Calculated properties

We ran r²SCAN on LaPd2Ga5 (Immm) and found that its volume of the unit cell (16 atoms) is 295.5 Å³. When TbTh2Si2 (P4/mbm) is calculated with r²SCAN, the unit cell volume (10 atoms) is 252.5 Å³ and the volume per atom is 25.25 Å³. We ran GGA-PBEsol on Sr2MnO4 (I4/mmm) and found that its cell volume is 175.6 Å³ and its number of formula units Z is 2. When TlGeCl3 (R3m) is calculated with r²SCAN, the unit-cell volume (hexagonal axes) is 662.6 Å³ and the number of formula units Z is 3. We ran SCAN+rVV10 on ScPdCu4 (F-43m) and found that its volume of the unit cell is 314.6 Å³, its number of atoms in the cell is 24 and its volume per atom is 13.11 Å³. We ran GGA-PBEsol on Ba2LaNbO6 (C2/m) and found that its volume of the unit cell is 318.1 Å³ and its number of formula units Z is 2. When BaInI3 (P21/c) is calculated with r²SCAN, the conventional cell volume is 893.2 Å³, the number of formula units Z is 4 and the volume per atom is 44.66 Å³. We ran LDA on SnMoTe4 (Pmmn) and found that its unit-cell volume (12 atoms) is 334.9 Å³. When Sc2AuTl (P4/mmm) is calculated with HSE06, the unit cell volume is 85.35 Å³, the number of atoms in the cell is 4 and the volume per atom is 21.34 Å³. When In2AlNAs2 (P-3m1) is calculated with r²SCAN, the volume of the unit cell is 106.8 Å³ and the number of atoms in the cell is 6. We ran r²SCAN on LaFeBN (P4/nmm) and found that its cell volume V (Z = 2) is 107.0 Å³. When Cu2ZnGeTe2S2 (Pmn21) is calculated with r2SCAN+rVV10, the unit cell volume (Z = 2) is 356.6 Å³ and the volume per atom is 22.29 Å³. When Cu2ZrBr6 (C2) is calculated with r2SCAN+rVV10, the unit cell volume is 476.3 Å³, the number of atoms in the cell is 18 and the volume per atom is 26.46 Å³. We ran rigid-ion Morse (force field) on GeSi2O6 (C2) and found that its unit cell volume is 247.2 Å³ and its number of formula units Z is 2. When Ta2NbCo9 (P4/mmm) is calculated with GGA-PBEsol, the conventional cell volume is 139.4 Å³ and the number of atoms in the cell is 12. We ran HSE06 on lithium magnesium orthophosphate (R3) and found that its unit-cell volume (hexagonal axes) is 1488 Å³ and its number of atoms in the cell is 126.